Calculated properties

When TaTe$_4$ (tantalum tetratelluride) in P4/mcc is calculated with GGA-PBEsol, the lowest Γ-point phonon frequency excluding acoustic modes (imaginary reported as negative) is 56.89 cm-1, the Cp (300 K) is 122.70 J/(mol K) and the S_298.15 is 218.65 J/(mol K).
When ordered Ti$_2$PdSi$_{1.5}$Ge$_{0.5}$ in Amm2 is calculated with PBEsol+DMFT, the γ$_{el}$ is 7.425 mJ/(mol K²).
We ran r2SCAN+rVV10 on melt-quenched amorphous Ge$_{0.05}$Sb$_{0.26}$Te$_{0.69}$ (remark: a learned potential made the glass) and found that its vibrational entropy (300 K) is 6.10 k_B per atom and its phonon zero-point energy is 16.8 meV/atom.
When Pt$_2$AgB in R-3m is calculated with r2SCAN meta-GGA, the energy above the ground-state hull is 90 meV/atom, the cohesive energy is 5.23 eV atom⁻¹, the electronic DOS g(E$_F$) is 0.25 per eV per atom, the γ$_{band}$ is 2.36 mJ/(mol K²), the theoretical density is 14.68 g/cm³ and the formation energy E$_f$ calculated with spin–orbit coupling (SOC) is -0.092 eV atom⁻¹.
We ran PBEsol+DMFT on CoSn in Pm-3m and found that its γ$_{el}$ is 9.822 mJ/(mol K²).
We ran r2SCAN meta-GGA on Zr$_4$NbAl$_3$ in C2/m and found that its energy above the ground-state hull is 80 meV/atom, its cohesive energy is 5.36 eV atom⁻¹, its electronic DOS g(E$_F$) is 0.77 per eV per atom, its γ$_{band}$ is 14.48 mJ/(mol K²) and its theoretical density is 5.62 g/cm³.
We ran r2SCAN meta-GGA on Cu5InGe in P4/mmm and found that its energy above the ground-state hull is 92 meV/atom, its cohesive energy is 3.60 eV atom⁻¹, its electronic DOS g(E$_F$) is 0.31 per eV per atom, its γ$_{band}$ is 5.04 mJ/(mol K²) and its theoretical density is 8.41 g/cm³.
When Co5Pd in P-3m1 is calculated with PBEsol+DMFT, the γ$_{el}$ is 89.16 mJ/(mol K²).
When Mg$_4$ZrTa$_3$N$_8$ in R-3m is calculated with r2SCAN meta-GGA, the energy above the ground-state hull is 85 meV/atom, the cohesive energy is 6.01 eV atom⁻¹, the electronic DOS g(E$_F$) is 0.23 per eV per atom, the γ$_{band}$ is 8.5 mJ/(mol K²), the theoretical density is 8.24 g/cm³ and the formation energy E$_f$ calculated with spin–orbit coupling (SOC) is -1.340 eV atom⁻¹.
We ran r2SCAN meta-GGA on Zr2CoPt in Amm2 and found that its energy above the ground-state hull is 72 meV/atom, its cohesive energy is 6.14 eV atom⁻¹, its electronic DOS g(E$_F$) is 0.68 per eV per atom, its γ$_{band}$ is 6.36 mJ/(mol K²), its theoretical density is 10.13 g/cm³ and its formation energy E$_f$ calculated with spin–orbit coupling (SOC) is -0.690 eV atom⁻¹.
When MgZn2WN4 in I-42m is calculated with r2SCAN meta-GGA, the molar heat capacity at constant volume at 50 K is 24.0 J/(mol K), the molar heat capacity at constant volume at 100 K is 62.4 J/(mol K), the molar heat capacity at constant volume at 200 K is 115.2 J/(mol K), the molar heat capacity at constant volume at 298 K is 146.4 J/(mol K), the molar heat capacity at constant volume at 600 K is 182.4 J/(mol K) and the molar heat capacity at constant volume at 1000 K is 192.8 J/(mol K).
When Ti3Rh2Pt in P4/mmm is calculated with r2SCAN meta-GGA, the energy above the ground-state hull is 35 meV/atom, the cohesive energy is 5.95 eV atom⁻¹, the electronic DOS g(E$_F$) is 0.89 per eV per atom, the γ$_{band}$ is 12.60 mJ/(mol K²), the theoretical density is 10.04 g/cm³ and the formation energy E$_f$ calculated with spin–orbit coupling (SOC) is -0.838 eV atom⁻¹.
We ran PBEsol+DMFT on Rb$_2$CuBrCl$_2$I in Amm2 (remark: not the ground state) and found that its γ$_{el}$ is 13.916 mJ/(mol K²).
When Ag$_3$Sn:Pt,Sb (4 Pt_Ag per 18 Ag sites, 1 Sb_Sn per 6 Sn sites) is calculated with r2SCAN meta-GGA (remark: it fails the test of stability), the relative volume change upon formation from the pure elements is -6.53 %, the heat of formation is -0.118 eV/atom and the formation energy relative to competing phases is 0.12 eV/atom.
When AgNi$_3$AuSn in R3m is calculated with PBEsol+DMFT, the γ$_{el}$ is 34.176 mJ/(mol K²).
We ran r2SCAN, harmonic on Y$_4$HfN$_5$ in C2/m and found that its ω$_{upper}$/ω$_{lower}$ of the lowest phonon gap (r2SCAN, 1 if none) is 1.09, its DFT-r2SCAN zero point energy is 57.7 meV/atom and its lattice vibrational entropy (r2SCAN, T = 298 K) is 207 J/(mol K).
When Ti$_{12}$CuIn$_3$ in P4/mmm is calculated with r2SCAN meta-GGA, the energy above the ground-state hull is 41 meV/atom, the cohesive energy is 4.33 eV atom⁻¹, the electronic DOS g(E$_F$) is 0.70 per eV per atom, the γ$_{band}$ is 26.4 mJ/(mol K²) and the theoretical density is 5.73 g/cm³.
We ran r2SCAN+rVV10 on In3SnSe4 in I4/mmm and found that its energy above the ground-state hull is 98 meV/atom, its cohesive energy is 3.29 eV atom⁻¹, its electronic DOS g(E$_F$) is 0.42 per eV per atom, its γ$_{band}$ is 7.84 mJ/(mol K²), its theoretical density is 6.39 g/cm³ and its formation energy E$_f$ calculated with spin–orbit coupling (SOC) is -0.507 eV atom⁻¹.
When Ba$_2$AlSbSe$_5$ in Cmc2$_1$ is calculated with r2SCAN+rVV10, the S$_{vib}$(50 K) is 62.1 J/(mol K), the S$_{vib}$(100 K) is 156.6 J/(mol K), the S$_{vib}$(200 K) is 286.2 J/(mol K), the S$_{vib}$(298 K) is 370.8 J/(mol K), the S$_{vib}$(600 K) is 523.8 J/(mol K) and the S$_{vib}$(1000 K) is 637.2 J/(mol K).
When Mn$_4$ZnInC$_2$ in P-6m2 is calculated with r2SCAN meta-GGA, the energy above the ground-state hull is 39 meV/atom, the cohesive energy is 4.06 eV atom⁻¹, the electronic DOS g(E$_F$) is 0.28 per eV per atom, the γ$_{band}$ is 5.20 mJ/(mol K²) and the theoretical density is 7.21 g/cm³.
When ordered LaAuSn$_{0.5}$Ge$_{0.5}$ in P3m1 is calculated with r2SCAN meta-GGA, the energy above the ground-state hull is 22 meV/atom, the cohesive energy is 4.59 eV atom⁻¹, the electronic DOS g(E$_F$) is 0.16 per eV per atom, the γ$_{band}$ is 1.14 mJ/(mol K²), the theoretical density is 9.45 g/cm³ and the formation energy E$_f$ calculated with spin–orbit coupling (SOC) is -0.961 eV atom⁻¹.
We ran r2SCAN meta-GGA on TiBiSb in Ima2 and found that its energy above the ground-state hull is 102 meV/atom, its cohesive energy is 3.45 eV atom⁻¹, its electronic DOS g(E$_F$) is 0.27 per eV per atom, its γ$_{band}$ is 1.89 mJ/(mol K²), its theoretical density is 9.14 g/cm³ and its formation energy E$_f$ calculated with spin–orbit coupling (SOC) is -0.247 eV atom⁻¹.
When V$_4$Fe$_5$Al in P4/mmm is calculated with PBEsol+DMFT, the γ$_{el}$ is 91.69 mJ/(mol K²).
When Ti2Au in I4/mmm is calculated with PBEsol+DMFT, the γ$_{el}$ is 3.291 mJ/(mol K²).